First-principles data

Within HSE, VCl$_{2}$ in C2/m is found to have a magnetic moment per formula unit of 0.00 μB.
K$_{3}$NaMgCl$_{6}$ in R$\bar{3}$c was studied in r²SCAN+rVV10, where its total spin moment per formula unit equals 0.00 μB.
Within vdW-DF3-opt2, Ba$_{2}$CuZn in P6$_{3}$/mmc is found to have a net magnetic moment of 0.00 μB/formula unit.
Within r²SCAN+rVV10, Sr$_{2}$PdO$_{3}$ in Immm is found to have a net moment per formula unit of 0.00 μB.